Computed values

- film of β-Lu2Si2O7(110) on cubic PbTiO3(100): r²SCAN+rVV10 with HSE06 band edges VBM of Lu2Si2O7 relative to PbTiO3 -1.55 eV, CBM of Lu2Si2O7 relative to PbTiO3 2.47 eV
- film of orthorhombic PbCl2(001) on orthorhombic MoO3(100): r²SCAN+rVV10 with HSE06 band edges VBM of PbCl2 relative to MoO3 2.22 eV
- Pbca HfO2(010) on Pmc21 AlGaN2(100) [wurtzite (11-20)]: r²SCAN+rVV10 with HSE06 band edges VBM of HfO2 relative to AlGaN2 -1.30 eV, CBM of HfO2 relative to AlGaN2 0.324 eV
- film of tetragonal AlInAs2(001) [zincblende (100)] on cubic GeTe(100): r²SCAN+rVV10 with HSE06 band edges VBM of AlInAs2 relative to GeTe -1.01 eV, CBM of AlInAs2 relative to GeTe 0.11 eV
- Fd-3m Ge(100) on P4/nmm ThOSe(001): r²SCAN+rVV10 with HSE06 band edges VBM of Ge relative to ThOSe 1.21 eV, CBM of Ge relative to ThOSe 0.567 eV
- film of tetragonal PbTiO3(100) on hexagonal MgTe(11-20): r²SCAN+rVV10 with HSE06 band edges VBM of PbTiO3 relative to MgTe -1.94 eV, CBM of PbTiO3 relative to MgTe -2.20 eV
- film of cubic K2PtCl6(100) on wurtz-stannite Cu2CdSiSe4(110): r²SCAN+rVV10 with HSE06 band edges VBM of K2PtCl6 relative to Cu2CdSiSe4 -2.22 eV, CBM of K2PtCl6 relative to Cu2CdSiSe4 -0.87 eV
- Fm-3m CeO2(110) on P-4m2 InGaP2(112) [zincblende (110)]: r²SCAN+rVV10 with HSE06 band edges VBM of CeO2 relative to InGaP2 -2.48 eV, CBM of CeO2 relative to InGaP2 -0.779 eV
- I-42d CuAlS2(103) on I-42d CuGaS2(103), fit 4: r²SCAN+rVV10 with dielectric-dependent hybrid r²SCAN band edges (remark: not checked against measurements) VBM of CuAlS2 relative to CuGaS2 -0.40 eV, CBM of CuAlS2 relative to CuGaS2 0.74 eV
- I4/mmm XeF2(110) on I-43d Bi4Ge3O12(110): r²SCAN+rVV10 with HSE06 band edges VBM of XeF2 relative to Bi4Ge3O12 -0.85 eV
- P63/mmc WSe2(0001) on I-42m Cu2ZnSiTe4(110): r²SCAN+rVV10 with HSE06 band edges VBM of WSe2 relative to Cu2ZnSiTe4 -0.45 eV, CBM of WSe2 relative to Cu2ZnSiTe4 0.09 eV
- film of cuprite Cu2O(110) on vacancy-ordered double perovskite Cs2ZrCl6(110): r²SCAN+rVV10 with HSE06 band edges VBM of Cu2O relative to Cs2ZrCl6 3.32 eV, CBM of Cu2O relative to Cs2ZrCl6 0.353 eV
- R3m MoS2(0001) on Pbam PbZrO3(100): r²SCAN+rVV10 with HSE06 band edges VBM of MoS2 relative to PbZrO3 -0.373 eV, CBM of MoS2 relative to PbZrO3 -2.50 eV
- film of trigonal CaCd2As2(10-11) on trigonal CaSb2O6(10-11): r²SCAN+rVV10 with HSE06 band edges VBM of CaCd2As2 relative to CaSb2O6 4.14 eV, CBM of CaCd2As2 relative to CaSb2O6 0.25 eV
- film of orthorhombic InVO4(010) on orthorhombic BaGeO3(001): r²SCAN+rVV10 with HSE06 band edges VBM of InVO4 relative to BaGeO3 0.18 eV, CBM of InVO4 relative to BaGeO3 -0.67 eV
- film of orthorhombic Sb2S3(100) on monoclinic Sr2B2O5(001): r²SCAN+rVV10 with HSE06 band edges VBM of Sb2S3 relative to Sr2B2O5 1.43 eV, CBM of Sb2S3 relative to Sr2B2O5 -2.95 eV